Hf2Zr2O (space group P-3m1, No. 164) was studied in hybrid DFT (HSE06), where its unit cell volume (5 atoms) equals 94.01 Å³.
Within DFT (r2SCAN), Li3In2 (space group R-3m, No. 166) is found to have a unit cell volume (hexagonal axes) of 283.8 Å³ and a number of atoms in the cell of 15.
Within DFT (r2SCAN), Mg3Ti5C2O4 (space group P3m1, No. 156) is found to have a unit cell volume (14 atoms) of 153.0 Å³.
Within r²SCAN+rVV10, AgMgScI6 (space group R3) is found to have a unit cell volume (hexagonal axes) of 940.1 Å³ and a number of formula units Z of 3.
Within PET-OMat-S+D3(BJ) (machine-learned potential), Ba3As2P (space group P-62m, No. 189) is found to have a unit cell volume (Z = 2) of 413.2 Å³.
Within DFT (r2SCAN), Li3ReO5 (space group P-1, No. 2) is found to have a unit cell volume (18 atoms) of 176.8 Å³ and a volume per atom of 9.820 Å³.
CdZn2STeSe (space group Cm, No. 8) was studied in DFT (PBEsol), where its unit cell volume equals 595.9 Å³ and its number of formula units Z equals 4.
Within r²SCAN+rVV10, RbCrI3 (space group P-1, No. 2) is found to have a unit cell volume (Z = 2) of 399.7 Å³.
Within r²SCAN+rVV10, Bi3SbTe6 (space group R-3m, No. 166) is found to have a unit cell volume (hexagonal axes, 60 atoms) of 2066 Å³.
Within EAM (force field), PdFe3CuNi2 (space group P1) is found to have a unit cell volume (7 atoms) of 84.20 Å³.
ThNi (space group Pnma, No. 62) was studied in DFT (PBE), where its unit cell volume (8 atoms) equals 172.7 Å³.
Within DFT (r2SCAN), Sc3Rh (space group Pnma, No. 62) is found to have a unit cell volume of 341.2 Å³ and a number of atoms in the cell of 16.
Within r²SCAN+U, MgNiCoO4 (space group Imma) is found to have a unit cell volume (Z = 4) of 271.3 Å³ and a volume per atom of 9.690 Å³.
Within WC, LiYSe2 (space group R-3m, No. 166) is found to have a unit cell volume (hexagonal axes) of 267.9 Å³, a number of formula units Z of 3 and a volume per atom of 22.32 Å³.
Within DFT (PBEsol), Mg3MnO4 (space group Pm-3m) is found to have a unit cell volume (8 atoms) of 77.42 Å³ and a volume per atom of 9.678 Å³.
Within optB86b-vdW, Rb2SnO3 (space group Cmc21) is found to have a unit cell volume of 459.4 Å³ and a number of formula units Z of 4.
Within DFT (r2SCAN), Hf2InN (space group P63/mmc) is found to have a unit cell volume of 133.9 Å³ and a number of formula units Z of 2.
Within DFT (PBEsol), RuCuBC (space group Amm2, No. 38) is found to have a unit cell volume (Z = 2) of 72.08 Å³ and a volume per atom of 9.010 Å³.
B2Al5As4Sb3 (space group R3m, No. 160) was studied in DFT (r2SCAN), where its unit cell volume (hexagonal axes, Z = 3) equals 956.6 Å³.
Within PET-OMat-S+D3(BJ) (machine-learned potential), KBaSb (space group F-43m, No. 216) is found to have a unit cell volume of 546.5 Å³ and a number of formula units Z of 4.
Within DFT (r2SCAN), NiGaSi2O6 (space group R3, No. 146) is found to have a unit cell volume (hexagonal axes, 30 atoms) of 256.8 Å³.
Within DFT (r2SCAN), SrRhGeH (space group P4/nmm, No. 129) is found to have a unit cell volume (8 atoms) of 146.6 Å³ and a volume per atom of 18.32 Å³.
Within r²SCAN+U, Li2CePuF8 (space group I-4) is found to have a unit cell volume of 319.9 Å³, a number of formula units Z of 2 and a volume per atom of 13.33 Å³.
MgZr3Ru2 (space group P4/mmm, No. 123) was studied in DFT (r2SCAN), where its unit cell volume (6 atoms) equals 111.8 Å³.